First-principles data

r2SCAN run on beryllium monosulfide (BeS) (P42/mnm) finished: unit cell volume (8 atoms) = 120.8 Å³
LDA run on indium mononitride (InN) (F-43m) finished: unit cell volume = 121.0 Å³, number of atoms in the cell = 8
optB88-vdW run on NiAg2Zn3 (P4/mmm) finished: unit cell volume (Z = 1) = 88.50 Å³
PBEsol run on CuInPd (P21/m) finished: unit cell volume = 91.70 Å³, number of formula units Z = 2
r2SCAN run on GaAl6N4As3 (R3m) finished: unit cell volume (hexagonal axes) = 638.2 Å³, number of formula units Z = 3
HSE06 run on SrAgO2 (C2/m) finished: unit cell volume (Z = 4) = 248.6 Å³
r2SCAN run on Li2Mg2Ga (Cmcm) finished: unit cell volume = 363.6 Å³, number of atoms in the cell = 20, volume per atom = 18.18 Å³
r2SCAN run on W5Ni2Rh2Ir7 (Pm) finished: unit cell volume (Z = 1) = 225.9 Å³
r2SCAN+rVV10 run on Pr2TeSe2 (I-42d) finished: unit cell volume = 2312 Å³, number of formula units Z = 16
MACE-MPA-0 (machine-learned potential) run on dihafnium nitride (Hf2N) (P42/mnm) finished: unit cell volume (Z = 2) = 93.02 Å³
PET-OMat-S (machine-learned potential) run on SrNiRuGe2 (F222) finished: unit cell volume (Z = 4) = 377.1 Å³
r2SCAN run on Sr2GaTcO6 (Fm-3m) finished: unit cell volume = 477.6 Å³, number of formula units Z = 4, volume per atom = 11.94 Å³
HSEsol run on ZnGa2SnN4 (Pc) finished: unit cell volume (16 atoms) = 193.1 Å³, volume per atom = 12.07 Å³
PET-OMat-S (machine-learned potential) run on RuFe3Zn4 (P4/mmm) finished: unit cell volume = 104.9 Å³, number of atoms in the cell = 8
PBEsol run on Sr2GaSiC6 (P-6m2) finished: unit cell volume = 148.7 Å³, number of formula units Z = 1
SevenNet-l3i5 (machine-learned potential) run on GaAl2Sb2As (Cm) finished: unit cell volume = 671.9 Å³, number of atoms in the cell = 24, volume per atom = 28.00 Å³
PBE run on La5Sn3 (I4/mcm) finished: unit cell volume = 1046 Å³, number of atoms in the cell = 32
PET-OMAD-S (machine-learned potential) run on Sr2Bi (I4/mmm) finished: unit cell volume (12 atoms) = 454.1 Å³
PBEsol run on Zr2Zn (I4/mmm) finished: unit cell volume = 118.1 Å³, number of formula units Z = 2
PBEsol run on ZnLa3O (Pm-3m) finished: unit cell volume = 121.1 Å³, number of atoms in the cell = 5
TM run on MnAu5 (P-62m) finished: unit cell volume (6 atoms) = 100.1 Å³
r2SCAN+U+rVV10 run on Mn(H2PO4)2·2H2O (P21/c) finished: unit cell volume (42 atoms) = 383.0 Å³
PET-MAD-S 1.6 (machine-learned potential) run on C3Si (R3m) finished: unit cell volume (hexagonal axes) = 96.48 Å³, number of formula units Z = 3, volume per atom = 8.040 Å³
r2SCAN run on Ac2Fe2Ge2N (C2/m) finished: unit cell volume (14 atoms) = 289.7 Å³